Simulation summary

When a film of Pt(100) (Fm-3m) on TaN(10-11) (P-6m2), fit 4 is calculated with r²SCAN+rVV10, the W_sep is 5.90 J/m^2, the minimum distance across the interface d_min is 2.60 Å and the contact potential is 1.57 eV.

When a film of CuTe(001) (Pmmn) on Mo₂N(100) (I4₁/amd) is calculated with r²SCAN+rVV10, the W_sep is 1.37 J/m^2, the minimum distance across the interface d_min is 2.69 Å and the contact potential is 0.67 eV.

When a film of MgWO₄(010) (P2/c) on CdZnTe₂(100) (P-4m2) [zincblende (110)] is calculated with r²SCAN+rVV10, the W_sep is 0.243 J/m^2, the minimum distance across the interface d_min is 2.65 Å and the dipole potential step across the interface is -0.182 eV.

We ran r²SCAN+rVV10 on a film of SrF₂(111) (Fm-3m) on Bi₂S₃(100) (Pnma), fit 2 and found that its W_sep is 0.309 J/m^2, its minimum distance across the interface d_min is 2.62 Å and its dipole potential step across the interface is -0.519 eV.

When a film of MgGeAs₂(001) (I-42d) on InGaO₃(11-20) (P6₃/mmc) is calculated with r²SCAN+rVV10, the W_sep is 1.72 J/m^2 and the minimum distance across the interface d_min is 1.92 Å.

We ran r²SCAN+rVV10 on I4/mmm Gd2BiO2(103) on R-3m LaCuO2(01-12) (remark: this method failed a lab check: work of separation) and found that its W_sep is 1.09 J/m^2.

We ran r²SCAN+rVV10 on a film of MoC(10-10) (P-6m2) on Rh(110) (Fm-3m) and found that its W_sep is 4.68 J/m^2, its minimum distance across the interface d_min is 1.91 Å and its contact potential is 0.79 eV.

When a film of ThS₂(100) (Pnma) on AlInAs₂(100) (P-4m2) [zincblende (110)] is calculated with r²SCAN+rVV10, the W_sep is 0.50 J/m^2 and the minimum distance across the interface d_min is 2.24 Å.

When a film of Ir₂P(100) (Fm-3m) on BaCu₂O₂(001) (I4₁/amd) is calculated with r²SCAN+rVV10 (remark: this method failed a lab check: work of separation), the W_sep is 2.12 J/m^2.

When a film of Ge(100) (Fd-3m) on PbTe(100) (Fm-3m) is calculated with r²SCAN+rVV10, the W_sep is 0.796 J/m^2, the minimum distance across the interface d_min is 2.69 Å and the dipole potential step across the interface is 0.585 eV.

When a film of Sr₄P₂O(101) (I4/mmm) on Ca₄As₂O(001) (I4/mmm) is calculated with r²SCAN+rVV10, the W_sep is 0.94 J/m^2, the minimum distance across the interface d_min is 2.83 Å and the dipole potential step across the interface is -0.74 eV.

When Cm AlGa3N4(010) [wurtzite (11-20)] on R-3m YOF(0001) is calculated with r²SCAN+rVV10, the W_sep is 0.710 J/m^2, the minimum distance across the interface d_min is 1.75 Å and the dipole potential step across the interface is 1.14 eV.